First-principles data

r2SCAN+SOC gives the Sc-Pd-In compound Sc$_2$Pd$_3$In$_2$ (No. 166) a volume per atom of 19.2 Å^3/atom.
Measurements on unstrained InAgS2 (chalcopyrite, I-42d) find a band gap of 1.87 eV (300 K). r2SCAN gives chalcopyrite InAgS$_2$ (+3% shear strain between [100] and [001]) a calculated energy band gap of 0.82 eV.
r2SCAN gives Y$_3$GeC (No. 62) a Drude plasma energy ħΩ_p of 1.66 eV, a Fermi velocity v$_F$ (rms) of 2.26 ×10⁵ m/s, an electrical resistivity times electron MFP of 44.3 ×10⁻¹⁶ Ω m², a minimum unscreened plasma frequency of 1.51 eV, a plasma frequency along the direction where it is highest of 1.78 eV and a ρ × λ (best axis) of 38.3 ×10⁻¹⁶ Ω m².
HSE06 gives AgPS (No. 62) (+1.2% biaxial strain in the (001) plane) a calculated energy band gap of 0.83 eV.